When monoclinic InSbTe3 [P21/m, monoclinic] (temp. 300 K) is calculated with r2SCAN+rVV10, the median vg of heat-carrying phonons along the κ_max direction is 1.2 km/s and the κ-weighted median phonon lifetime for transport along the most conductive direction is 12 ps.

We ran r2SCAN+rVV10 on hexagonal GaTe [P63/mmc, hexagonal] (temp. 600 K) and found that its v_median of heat carriers along the axis of smallest κ is 0.80 km/s and its median relaxation time τ of the heat carriers in the most thermally resistive direction is 45 ps.

We ran r2SCAN+rVV10 on W3MoS8 [P-6m2] (at 300 K) and found that its v_median of heat carriers along the axis of smallest κ is 1.4 km/s and its median relaxation time τ of the heat carriers in the most thermally resistive direction is 200 ps.

When hexagonal Rb2ThF6 [P-62m, hexagonal] (temp. 300 K) is calculated with DFT (r2SCAN), the median vg of heat-carrying phonons along the κ_max direction is 1.9 km/s and the κ-weighted median phonon lifetime for transport along the most conductive direction is 2.0 ps.

We ran DFT (r2SCAN) on tetragonal NaMnSb [P4/nmm, tetragonal] (temp. 300 K) and found that its median vg of heat-carrying phonons along the κ_max direction is 1.5 km/s and its κ-weighted median phonon lifetime for transport along the most conductive direction is 13 ps.

When orthorhombic CsFe2Se3 [Cmcm, orthorhombic] (temp. 300 K) is calculated with r2SCAN+rVV10, the median vg of heat-carrying phonons along the κ_max direction is 1.2 km/s and the κ-weighted median phonon lifetime for transport along the most conductive direction is 5.2 ps.

We ran DFT (r2SCAN) on trigonal SrB12H12 [P31c, trigonal] (temp. 600 K) and found that its median velocity of the phonons responsible for heat conduction is 2.5 km/s.

When PbFCl-type CaClF (temp. 300 K) is calculated with DFT (r2SCAN), the median vg of heat-carrying phonons along the κ_max direction is 2.2 km/s and the κ-weighted median phonon lifetime for transport along the most conductive direction is 1.8 ps.

When Gd2GeCl2 [P-3m1] (at 300 K) is calculated with r2SCAN+rVV10, the v_median of heat carriers along the axis of smallest κ is 0.72 km/s and the median relaxation time τ of the heat carriers in the most thermally resistive direction is 40 ps.

We ran DFT (r2SCAN) on tetragonal La2Hf2O5Se2 [I4/mmm, tetragonal] (temp. 600 K) and found that its v_median of heat carriers along the axis of smallest κ is 1.9 km/s and its median relaxation time τ of the heat carriers in the most thermally resistive direction is 20 ps.

When monoclinic Rb6Si2O7 [P21/c, monoclinic] (temp. 300 K) is calculated with DFT (r2SCAN), the median velocity of the phonons responsible for heat conduction is 2.0 km/s and the median heat-carrier lifetime is 4.4 ps.

When hexagonal RbSnIO6 [P6322, hexagonal] (temp. 600 K) is calculated with DFT (r2SCAN), the v_median of heat carriers along the axis of smallest κ is 1.3 km/s and the median relaxation time τ of the heat carriers in the most thermally resistive direction is 5.4 ps.

When hexagonal Rh2(SeO3)3 [P63/m, hexagonal] (temp. 600 K) is calculated with DFT (r2SCAN), the median vg of heat-carrying phonons along the κ_max direction is 2.5 km/s and the κ-weighted median phonon lifetime for transport along the most conductive direction is 12 ps.

We ran DFT (r2SCAN) on Y(CN2)F [P21/m] (at 600 K) and found that its v_median of heat carriers along the axis of smallest κ is 2.1 km/s and its median relaxation time τ of the heat carriers in the most thermally resistive direction is 3.1 ps.

When orthorhombic HoSI [Pmmn, orthorhombic] (temp. 300 K) is calculated with r2SCAN+rVV10, the median vg of heat-carrying phonons along the κ_max direction is 1.3 km/s and the κ-weighted median phonon lifetime for transport along the most conductive direction is 10 ps.

We ran DFT (r2SCAN) on monoclinic SmB3O6 [C2/c, monoclinic] (temp. 300 K) and found that its median vg of heat-carrying phonons along the κ_max direction is 3.0 km/s and its κ-weighted median phonon lifetime for transport along the most conductive direction is 1.6 ps.

We ran DFT (r2SCAN) on orthorhombic BaSnSi2O6 [Cmcm, orthorhombic] (temp. 600 K) and found that its v_median of heat carriers along the axis of smallest κ is 2.2 km/s and its median relaxation time τ of the heat carriers in the most thermally resistive direction is 5.0 ps.

When monoclinic Ni3PtO2(BO3)2 [C2/m, monoclinic] (temp. 600 K) is calculated with r2SCAN+U, the v_median of heat carriers along the axis of smallest κ is 2.6 km/s and the median relaxation time τ of the heat carriers in the most thermally resistive direction is 18 ps.

When BaPdRhO6 [P312] (at 300 K) is calculated with DFT (r2SCAN), the median vg of heat-carrying phonons along the κ_max direction is 2.0 km/s and the κ-weighted median phonon lifetime for transport along the most conductive direction is 5.7 ps.

We ran r2SCAN+U on rhombohedral SrNi2V2O8 [R-3, rhombohedral] (temp. 300 K) and found that its median velocity of the phonons responsible for heat conduction is 2.2 km/s.

We ran DFT (r2SCAN) on Na3Mg(CO3)(PO4) [P21/m] (at 300 K) and found that its median velocity of the phonons responsible for heat conduction is 3.3 km/s.

We ran DFT (r2SCAN) on monoclinic Zn2Sn3O8 [C2/m, monoclinic] (temp. 300 K) and found that its v_median of heat carriers along the axis of smallest κ is 2.0 km/s and its median relaxation time τ of the heat carriers in the most thermally resistive direction is 78 ps.

We ran r2SCAN+rVV10 on orthorhombic UP2S7 [Fddd, orthorhombic] (temp. 300 K) and found that its median vg of heat-carrying phonons along the κ_max direction is 2.1 km/s and its κ-weighted median phonon lifetime for transport along the most conductive direction is 34 ps.

When trigonal K2SnAs2S6 [P-3, trigonal] (temp. 300 K) is calculated with r2SCAN+rVV10, the median vg of heat-carrying phonons along the κ_max direction is 1.7 km/s and the κ-weighted median phonon lifetime for transport along the most conductive direction is 5.1 ps.

We ran DFT (r2SCAN) on trigonal CaTaSbO6 [P-31c, trigonal] (temp. 600 K) and found that its v_median of heat carriers along the axis of smallest κ is 1.5 km/s and its median relaxation time τ of the heat carriers in the most thermally resistive direction is 6.3 ps.

When orthorhombic SrAu2P4 [Fddd, orthorhombic] (temp. 600 K) is calculated with DFT (r2SCAN), the v_median of heat carriers along the axis of smallest κ is 1.3 km/s and the median relaxation time τ of the heat carriers in the most thermally resistive direction is 9.8 ps.

When monoclinic Ge(TeO3)2 [P21/c, monoclinic] (temp. 600 K) is calculated with DFT (r2SCAN), the median vg of heat-carrying phonons along the κ_max direction is 2.0 km/s and the κ-weighted median phonon lifetime for transport along the most conductive direction is 8.5 ps.

When alpha-Ca3N2 (temp. 600 K) is calculated with DFT (r2SCAN), the median velocity of the phonons responsible for heat conduction is 3.6 km/s.

When AgSiF6 [P-1] (at 300 K) is calculated with DFT (r2SCAN), the v_median of heat carriers along the axis of smallest κ is 1.9 km/s and the median relaxation time τ of the heat carriers in the most thermally resistive direction is 5.0 ps.

When CuInW2O8 [C2/c] (at 300 K) is calculated with DFT (r2SCAN), the median vg of heat-carrying phonons along the κ_max direction is 1.9 km/s and the κ-weighted median phonon lifetime for transport along the most conductive direction is 7.6 ps.

We ran DFT (r2SCAN) on ABW-type RbAlSiO4 (temp. 300 K) and found that its median velocity of the phonons responsible for heat conduction is 2.4 km/s.

We ran r2SCAN+rVV10 on triclinic Ge4Se3S [P-1, triclinic] (temp. 300 K) and found that its v_median of heat carriers along the axis of smallest κ is 1.3 km/s and its median relaxation time τ of the heat carriers in the most thermally resistive direction is 32 ps.